Calculated properties

Calculations on CaMgZr₂N₄ (R3m, no. 160) with r2SCAN meta-GGA yield a density of 4.82 g/cm³, an energy above competing phases of 78 meV/atom and a cohesive energy of 5.90 eV/atom.